tetragonal CuAlOTe [No. 129] / r²SCAN / size of the spin polarisation at Fermi level 37 %